{"formula": "LiBO2", "sg": "I-42d", "case": "gap: G0W0, wavelength: 589, thickness: 500", "xc": "r²SCAN with independent particles and G0W0's gap", "IPA optical dielectric constant": 2.57}
{"formula": "K2CuGaP2", "sg": "Ibam", "xc": "r²SCAN+rVV10 with independent particles and HSE06's gap", "IPA optical dielectric constant": 8.11, "polarization-dependent absorption edge shift [eV]": 0.46, "maximum theoretical power conversion efficiency (PCE) of a solar absorber layer 500 nm thick [%]": 10.8, "abs. coeff. (589 nm) [per μm]": 2.18}
{"formula": "calcium metaborate", "sg": "No. 60", "xc": "r²SCAN+rVV10 with independent particles and HSE06's gap", "IPA optical dielectric constant": 2.69, "Abbe value": 71.6, "polarization-dependent absorption edge shift [eV]": 0.53, "abs. coeff. (589 nm) [per μm]": 0.00}
{"formula": "InGa3Se4", "sg": "No. 160", "xc": "r²SCAN+rVV10 with independent particles and HSE06's gap", "IPA optical dielectric constant": 7.33, "polarization-dependent absorption edge shift [eV]": 1.23, "maximum theoretical power conversion efficiency (PCE) of a solar absorber layer 500 nm thick [%]": 22.9, "abs. coeff. (589 nm) [per μm]": 1.57}
{"formula": "K2TiP2", "sg": "No. 72", "xc": "an independent-particle absorption spectrum (r²SCAN+rVV10, shifted to HSE06's gap)", "IPA optical dielectric constant": 7.26, "Δn(ω→0) in the IPA": 1.084, "n(0) (IPA)": 2.70, "polarization-dependent absorption edge shift [eV]": 0.77, "calculated energy of the absorption threshold above the fundamental gap [eV]": 0.14}
{"formula": "K2Na2SrP2", "sg": "R-3m", "xc": "r²SCAN+rVV10 with independent particles and HSE06's gap", "IPA optical dielectric constant": 6.34, "polarization-dependent absorption edge shift [eV]": 0.04, "abs. coeff. (589 nm) [per μm]": 7.44}
{"formula": "Hg2Sb4O5Br4", "sg": "No. 14", "xc": "r²SCAN with independent particles and HSE06's gap", "IPA optical dielectric constant": 4.56, "Abbe value": 13.6, "polarization-dependent absorption edge shift [eV]": 0.24, "maximum theoretical power conversion efficiency (PCE) of a solar absorber layer 500 nm thick [%]": 1.4, "abs. coeff. (589 nm) [per μm]": 0.00}
{"formula": "Rb2GeF6", "sg": "P-3m1", "case": "gap: own, wavelength: 589, thickness: 500", "xc": "r²SCAN with independent particles and r²SCAN's gap", "IPA optical dielectric constant": 2.17}